{"formula": "Zr2TiWS8", "sg": "C2/m", "xc": "PBEsol+DMFT", "electronic specific-heat coefficient γ [mJ/(mol K²)]": 12.78}
{"formula": "B2 titanium aluminide (TiAl)", "sg": "Pm-3m", "xc": "PBEsol+DMFT", "electronic specific-heat coefficient γ [mJ/(mol K²)]": 7.516}
{"formula": "Ti2WS6", "sg": "C2/m", "xc": "PBEsol+DMFT", "electronic specific-heat coefficient γ [mJ/(mol K²)]": 11.142}
{"formula": "VNbSe4", "sg": "C2/m", "xc": "PBEsol+DMFT", "electronic specific-heat coefficient γ [mJ/(mol K²)]": 33.162}
{"formula": "Ir7Nb", "sg": "Fm-3m", "case": "on the lattice of ZrIr7", "xc": "PBEsol+DMFT", "electronic specific-heat coefficient γ [mJ/(mol K²)]": 15.576}
{"formula": "Sn2Pd2Ba", "sg": "C2/m", "case": "+0.8% uniaxial strain along [100]", "xc": "PBEsol+DMFT", "electronic specific-heat coefficient γ [mJ/(mol K²)]": 6.420}
{"formula": "Rh2SrBaO6", "sg": "P3m1", "case": "+3.6% biaxial strain in the (0001) plane", "xc": "PBEsol+DMFT", "electronic specific-heat coefficient γ [mJ/(mol K²)]": 22.01}
{"formula": "Ru4V3Zr", "sg": "P4/mmm", "xc": "PBEsol+DMFT", "electronic specific-heat coefficient γ [mJ/(mol K²)]": 48.864}
{"formula": "Ta2Ti2CN3", "sg": "P3m1", "case": "on the lattice of Ta2W2CN3", "xc": "PBEsol+DMFT", "electronic specific-heat coefficient γ [mJ/(mol K²)]": 20.768}
{"formula": "NbTiVS6", "sg": "Cm", "xc": "PBEsol+DMFT", "electronic specific-heat coefficient γ [mJ/(mol K²)]": 23.886}
{"formula": "TiCoN2", "sg": "P3m1", "xc": "PBEsol+DMFT", "electronic specific-heat coefficient γ [mJ/(mol K²)]": 9.424}
{"formula": "Co2IrW", "sg": "Cmcm", "case": "+0.8% biaxial strain in the (010) plane", "xc": "PBEsol+DMFT", "electronic specific-heat coefficient γ [mJ/(mol K²)]": 14.356}
{"formula": "Hf3FeNi2", "sg": "P4/mmm", "xc": "PBEsol+DMFT", "electronic specific-heat coefficient γ [mJ/(mol K²)]": 13.794}
{"formula": "Co2CdP2", "sg": "I4/mmm", "case": "+0.75% biaxial strain in the (100) plane", "xc": "PBEsol+DMFT", "electronic specific-heat coefficient γ [mJ/(mol K²)]": 12.895}
{"formula": "NbPtS3Te", "sg": "Pm", "xc": "PBEsol+DMFT", "electronic specific-heat coefficient γ [mJ/(mol K²)]": 6.792}
{"formula": "Rh2PdAl", "sg": "P4/mmm", "case": "on the lattice of Rh2CuAl", "xc": "PBEsol+DMFT", "electronic specific-heat coefficient γ [mJ/(mol K²)]": 10.892}
{"formula": "PdRh", "sg": "P-6m2", "xc": "PBEsol+DMFT", "electronic specific-heat coefficient γ [mJ/(mol K²)]": 12.730}
{"formula": "NiCu3", "sg": "R-3m", "xc": "PBEsol+DMFT", "electronic specific-heat coefficient γ [mJ/(mol K²)]": 6.828}
{"formula": "CoAu3In2", "sg": "Cm", "xc": "PBEsol+DMFT", "electronic specific-heat coefficient γ [mJ/(mol K²)]": 21.360}
{"formula": "VCa2O4", "sg": "I4/mmm", "xc": "PBEsol+DMFT", "electronic specific-heat coefficient γ [mJ/(mol K²)]": 27.461}
{"formula": "IrRu7", "sg": "I4/mmm", "xc": "PBEsol+DMFT", "electronic specific-heat coefficient γ [mJ/(mol K²)]": 21.400}
{"formula": "Ir3MnNb2", "sg": "P2/m", "xc": "PBEsol+DMFT", "electronic specific-heat coefficient γ [mJ/(mol K²)]": 29.772}
{"formula": "AgTi2", "sg": "I4/mmm", "xc": "PBEsol+DMFT", "electronic specific-heat coefficient γ [mJ/(mol K²)]": 5.115}
{"formula": "TaNiCoCu3", "sg": "R3m", "xc": "PBEsol+DMFT", "electronic specific-heat coefficient γ [mJ/(mol K²)]": 14.544}
{"formula": "NiPt3", "case": "slab model of the (100) surface, about 8 Å thick", "xc": "PBEsol+DMFT", "electronic specific-heat coefficient γ [mJ/(mol K²)]": 22.000}
{"formula": "La4CoBiSb", "sg": "Amm2", "case": "-1.5% uniaxial strain along [100]", "xc": "PBEsol+DMFT", "electronic specific-heat coefficient γ [mJ/(mol K²)]": 13.272}
{"formula": "Al9NiMoTa", "sg": "R3", "case": "at 20 GPa", "xc": "PBEsol+DMFT", "electronic specific-heat coefficient γ [mJ/(mol K²)]": 15.29}
{"formula": "CuPt3Co3", "sg": "Cm", "case": "+2.25% shear strain between [001] and [010]", "xc": "PBEsol+DMFT", "electronic specific-heat coefficient γ [mJ/(mol K²)]": 126.14}
{"formula": "CuCo", "sg": "R-3m", "xc": "PBEsol+DMFT", "electronic specific-heat coefficient γ [mJ/(mol K²)]": 16.434}
{"formula": "YScIrNi", "sg": "F-43m", "xc": "PBEsol+DMFT", "electronic specific-heat coefficient γ [mJ/(mol K²)]": 5.892}
{"formula": "NiCa3N3", "sg": "Cmcm", "xc": "PBEsol+DMFT", "electronic specific-heat coefficient γ [mJ/(mol K²)]": 27.307}
{"formula": "AgCoSc2", "sg": "P4/mmm", "case": "at 3 GPa", "xc": "PBEsol+DMFT", "electronic specific-heat coefficient γ [mJ/(mol K²)]": 11.196}